Simulation summary

Formula  Space group  Method  Remark  Result
BiAgBaS3  #11  DFT-r2SCAN  -  cell volume 317.1 Å³; number of formula units Z 2
BiAgBa  #194  DFT-r2SCAN  -  unit cell volume 201.0 Å³; number of atoms in the cell 6; volume per atom 33.51 Å³
InBAs2  #115  MACE-MPA-0 (machine-learned potential)  -  unit cell volume (Z = 1) 83.61 Å³
TaBiBa2O6  #123  MACE-MPA-0 (machine-learned potential)  -  unit cell volume (10 atoms) 163.6 Å³
Na2H8AsPO10  #6  SevenNet-0+D3(BJ) (machine-learned potential)  -  conventional cell volume 218.8 Å³; number of atoms in the cell 22
TaSbO3  #12  r²SCAN+D4  -  unit cell volume (Z = 8) 704.4 Å³
PtB  #187  r²SCAN+rVV10  -  unit cell volume (Z = 1) 23.12 Å³; volume per atom 11.56 Å³
ReWSe3Te  #156  PBE+D3(BJ)  -  volume of the unit cell 122.3 Å³; number of formula units Z 1
YSc2N3  #164  PET-OMAD-S (machine-learned potential)  -  unit cell volume (Z = 1) 73.00 Å³; volume per atom 12.17 Å³
scheelite-type TcKO4  #88  DFT-r2SCAN  -  unit cell volume (Z = 4) 403.6 Å³
LuF3  P-3m1  PET-MAD-S 1.6 (machine-learned potential)  -  volume of the unit cell (4 atoms) 54.91 Å³
MnPt  #166  DFT-r2SCAN  not the ground state  conventional cell volume (hexagonal axes, 6 atoms) 90.86 Å³
Ga6PAs4Sb  #25  OFR2  -  conventional cell volume 274.8 Å³; number of formula units Z 1; volume per atom 22.90 Å³
LiSb3O4Br2  #38  DFT-r2SCAN  -  cell volume 352.6 Å³; number of atoms in the cell 20
Heusler InMnNi2  -  DFT-PBE  -  unit-cell volume 222.8 Å³; number of formula units Z 4
C12H16N6O20Zn  P-1  r²SCAN+rVV10  -  unit cell volume 512.1 Å³; number of atoms in the cell 55
GaAl3P2As2  #38  vdW-DF-cx  -  cell volume V 355.1 Å³; number of formula units Z 2
PdCaF5  #15  DFT-HSE06  -  unit cell volume 432.1 Å³; number of atoms in the cell 28
Mg3BN3  #123  DFT-HSE06  -  conventional cell volume 74.53 Å³; number of atoms in the cell 7
cubic perovskite CaSnO3  Pm-3m  DFT-PBEsol  -  cell volume 64.98 Å³; number of atoms in the cell 5
ZrRhAs  F-43m  DFT-r2SCAN  -  unit cell volume (12 atoms) 223.9 Å³; volume per atom 18.66 Å³
AgInSO  P2/m  DFT-PBEsol  -  volume of the unit cell 138.1 Å³; number of formula units Z 2
Cs2MgI2Cl2  I4/mmm  PET-OMAD-S (machine-learned potential)  -  volume of the conventional unit cell (Z = 2) 499.5 Å³
Cu2AgN  #123  PBE+D3(BJ)  -  volume of the unit cell 61.92 Å³; number of formula units Z 1; volume per atom 15.48 Å³